Simulation summary

With r2SCAN meta-GGA, we obtain for monoclinic Ac2 O6 Rh1 Zn1 [P21/c] an electron effective mass for density of states calculations of 9.3 m_0, an effective density of states for electrons at T = 300 K of 7.1e+20 cm^-3, a spacing of the two lowest conduction bands in the spin channel of the CBM of 0.00 eV, an effective mass of holes of 6.7 m_0, an effective hole mass for density of states calculations of 7.1 m_0 and a valence-band effective DOS at 300 K of 4.8e+20 cm^-3.
Calculations on CaAg2SiF8 [P2/m] with r2SCAN meta-GGA yield an electron effective mass for density of states calculations of 0.64 m_0, an effective density of states for electrons at T = 300 K of 1.3e+19 cm^-3, an energy separation to the next conduction band of 2.89 eV, an effective mass of holes of 8.8 m_0, an effective hole mass for density of states calculations of 15 m_0 and a valence-band effective DOS at 300 K of 1.4e+21 cm^-3.
With r2SCAN meta-GGA, we obtain for tetragonal Ba1 Bi4 O15 Ti4 [I4/mmm] an electron effective mass for density of states calculations of 2.0 m_0, an effective density of states for electrons at T = 300 K of 7e+19 cm^-3, an energy separation to the next conduction band of 0.00 eV, an effective mass of holes of 1.7 m_0, an effective hole mass for density of states calculations of 2.4 m_0 and a valence-band effective DOS at 300 K of 9.2e+19 cm^-3.
Calculations on tetragonal H5 K3 Pt1 [P4/mbm] with r2SCAN meta-GGA yield an electron effective mass for density of states calculations of 3.3 m_0, an effective density of states for electrons at T = 300 K of 1.5e+20 cm^-3, an energy separation to the next conduction band of 0.00 eV, an effective mass of holes of 2.1 m_0, an effective hole mass for density of states calculations of 1.9 m_0 and a valence-band effective DOS at 300 K of 6.7e+19 cm^-3.
With r2SCAN meta-GGA, we obtain for Cu2HfS3 [C2/m] an electron effective mass for density of states calculations of 1.0 m_0, an effective density of states for electrons at T = 300 K of 2.7e+19 cm^-3, an energy separation to the next conduction band of 0.63 eV, an effective mass of holes of 1.3 m_0, an effective hole mass for density of states calculations of 2.7 m_0 and a valence-band effective DOS at 300 K of 1.1e+20 cm^-3.
Calculations on monoclinic Ag1 F8 Hg2 Rh1 [P2/m] with r2SCAN+rVV10 yield an electron effective mass for density of states calculations of 0.59 m_0, an effective density of states for electrons at T = 300 K of 1.1e+19 cm^-3, an energy separation to the next conduction band of 1.71 eV, an effective mass of holes of 3.6 m_0, an effective hole mass for density of states calculations of 4.9 m_0 and a valence-band effective DOS at 300 K of 2.7e+20 cm^-3.
With r2SCAN meta-GGA, we obtain for Ca6Si2NF [Fm-3m] an electron effective mass for density of states calculations of 0.34 m_0, an effective density of states for electrons at T = 300 K of 5e+18 cm^-3, an energy separation to the next conduction band of 0.00 eV, an effective mass of holes of 0.14 m_0, an effective hole mass for density of states calculations of 0.50 m_0 and a valence-band effective DOS at 300 K of 9e+18 cm^-3.
With r2SCAN meta-GGA, we obtain for Tb3ReO7 [Amm2] an electron effective mass for density of states calculations of 8.3 m_0, an effective density of states for electrons at T = 300 K of 6e+20 cm^-3, a spacing of the two lowest conduction bands in the spin channel of the CBM of 0.00 eV, an effective mass of holes of 16 m_0, an effective hole mass for density of states calculations of 8.5 m_0 and a valence-band effective DOS at 300 K of 6.2e+20 cm^-3.
With r2SCAN+rVV10, we obtain for trigonal ordered RbYTe0.5S1.5 [P3m1] an electron effective mass for density of states calculations of 1.4 m_0, an effective density of states for electrons at T = 300 K of 4.2e+19 cm^-3, an energy separation to the next conduction band of 0.22 eV, an effective mass of holes of 0.73 m_0, an effective hole mass for density of states calculations of 1.9 m_0 and a valence-band effective DOS at 300 K of 6.5e+19 cm^-3.
With r2SCAN+rVV10, we obtain for BaSrTeS [R3m] an electron effective mass for density of states calculations of 1.0 m_0, an effective density of states for electrons at T = 300 K of 2.6e+19 cm^-3, an energy separation to the next conduction band of 2.53 eV, an effective mass of holes of 0.80 m_0, an effective hole mass for density of states calculations of 1.3 m_0 and a valence-band effective DOS at 300 K of 3.9e+19 cm^-3.
With r2SCAN+U, we obtain for monoclinic Ir1 Li4 Mn1 O6 [C2] an electron effective mass for density of states calculations of 6.3 m_0, an effective density of states for electrons at T = 300 K of 3.9e+20 cm^-3, a spacing of the two lowest conduction bands in the spin channel of the CBM of 0.93 eV, an effective mass of holes of 3.4 m_0, an effective hole mass for density of states calculations of 3.1 m_0 and a valence-band effective DOS at 300 K of 1.4e+20 cm^-3.
Calculations on tetragonal Eu2 Mg1 O6 W1 [I4/m] with r2SCAN meta-GGA yield an electron effective mass for density of states calculations of 2.5 m_0, an effective density of states for electrons at T = 300 K of 9.8e+19 cm^-3, a spacing of the two lowest conduction bands in the spin channel of the CBM of 0.00 eV, an absolute energy difference between the majority- and minority-spin conduction band edges of 0.15 eV, an effective mass of holes of 34 m_0 and an effective hole mass for density of states calculations of 25 m_0.
With r2SCAN meta-GGA, we obtain for orthorhombic Ba1 O4 Sr2 Zn1 [Cmcm] an electron effective mass for density of states calculations of 0.46 m_0, an effective density of states for electrons at T = 300 K of 7.9e+18 cm^-3, an energy separation to the next conduction band of 0.64 eV, an effective mass of holes of 5.8 m_0, an effective hole mass for density of states calculations of 9.7 m_0 and a valence-band effective DOS at 300 K of 7.6e+20 cm^-3.
Calculations on monoclinic Cs3 In1 O3 [C2/m] with r2SCAN+rVV10 yield an electron effective mass for density of states calculations of 0.43 m_0, an effective density of states for electrons at T = 300 K of 7.2e+18 cm^-3, an energy separation to the next conduction band of 1.61 eV, an effective mass of holes of 6.2 m_0, an effective hole mass for density of states calculations of 7.1 m_0 and a valence-band effective DOS at 300 K of 4.7e+20 cm^-3.
Calculations on monoclinic Li1 Nd2 O6 Os1 [P21/c] with r2SCAN meta-GGA yield an electron effective mass for density of states calculations of 3.7 m_0, an effective density of states for electrons at T = 300 K of 1.8e+20 cm^-3, a spacing of the two lowest conduction bands in the spin channel of the CBM of 0.09 eV, an effective mass of holes of 3.0 m_0, an effective hole mass for density of states calculations of 3.3 m_0 and a valence-band effective DOS at 300 K of 1.5e+20 cm^-3.
With r2SCAN+U, we obtain for monoclinic Ba1 Cr1 F6 [C2/m] an electron effective mass for density of states calculations of 10 m_0, an effective density of states for electrons at T = 300 K of 8.3e+20 cm^-3, a spacing of the two lowest conduction bands in the spin channel of the CBM of 2.50 eV, an absolute energy difference between the majority- and minority-spin conduction band edges of 1.50 eV, an effective mass of holes of 6.8 m_0 and an effective hole mass for density of states calculations of 4.4 m_0.
With r2SCAN+U, we obtain for olivine MgNiSiO4 an electron effective mass for density of states calculations of 12 m_0, an effective density of states for electrons at T = 300 K of 1e+21 cm^-3, a spacing of the two lowest conduction bands in the spin channel of the CBM of 0.00 eV, an effective mass of holes of 4.0 m_0, an effective hole mass for density of states calculations of 3.7 m_0 and a valence-band effective DOS at 300 K of 1.8e+20 cm^-3.
Calculations on In2GaPuBr6 [R3] with r2SCAN+rVV10 yield an electron effective mass for density of states calculations of 12 m_0, an effective density of states for electrons at T = 300 K of 9.8e+20 cm^-3, a spacing of the two lowest conduction bands in the spin channel of the CBM of 0.00 eV, an absolute energy difference between the majority- and minority-spin conduction band edges of 1.47 eV, an effective hole mass for density of states calculations of 16 m_0 and a valence-band effective DOS at 300 K of 1.6e+21 cm^-3.
With r2SCAN+rVV10, we obtain for rhombohedral As2 Se2 Te1 [R-3m] an electron effective mass for density of states calculations of 0.29 m_0, an effective density of states for electrons at T = 300 K of 4e+18 cm^-3, an energy separation to the next conduction band of 0.41 eV, an effective mass of holes of 0.34 m_0, an effective hole mass for density of states calculations of 1.3 m_0 and a valence-band effective DOS at 300 K of 3.8e+19 cm^-3.
With r2SCAN+U, we obtain for monoclinic Na2Mn(SeO4)2·2H2O [P21/c] an electron effective mass for density of states calculations of 0.54 m_0, an effective density of states for electrons at T = 300 K of 1e+19 cm^-3, a spacing of the two lowest conduction bands in the spin channel of the CBM of 0.58 eV, an effective hole mass for density of states calculations of 16 m_0, a valence-band effective DOS at 300 K of 1.6e+21 cm^-3 and a valence-band separation Ev1 − Ev2 within the VBM spin channel of 0.00 eV.
With r2SCAN meta-GGA, we obtain for monoclinic Al1 Na3 Sc2 Se6 [C2/m] an electron effective mass for density of states calculations of 1.6 m_0, an effective density of states for electrons at T = 300 K of 5e+19 cm^-3, an energy separation to the next conduction band of 0.51 eV, an effective mass of holes of 0.76 m_0, an effective hole mass for density of states calculations of 1.7 m_0 and a valence-band effective DOS at 300 K of 5.4e+19 cm^-3.
Calculations on triclinic O32 V25 [P1] with r2SCAN+U yield an electron effective mass for density of states calculations of 9.5 m_0, an effective density of states for electrons at T = 300 K of 7.3e+20 cm^-3, a spacing of the two lowest conduction bands in the spin channel of the CBM of 0.07 eV, an effective mass of holes of 50 m_0, an effective hole mass for density of states calculations of 13 m_0 and a valence-band effective DOS at 300 K of 1.2e+21 cm^-3.
With r2SCAN meta-GGA, we obtain for tetragonal Cu2 La1 O2 Sc1 Se2 [P4mm] an electron effective mass for density of states calculations of 1.2 m_0, an effective density of states for electrons at T = 300 K of 3.2e+19 cm^-3, an energy separation to the next conduction band of 0.93 eV, an effective mass of holes of 0.81 m_0, an effective hole mass for density of states calculations of 2.2 m_0 and a valence-band effective DOS at 300 K of 8.4e+19 cm^-3.
Calculations on AgBiNpS4 [Imma] with r2SCAN+rVV10 yield an electron effective mass for density of states calculations of 7.6 m_0, an effective density of states for electrons at T = 300 K of 5.2e+20 cm^-3, a spacing of the two lowest conduction bands in the spin channel of the CBM of 0.06 eV, an effective mass of holes of 0.74 m_0, an effective hole mass for density of states calculations of 0.67 m_0 and a valence-band effective DOS at 300 K of 1.4e+19 cm^-3.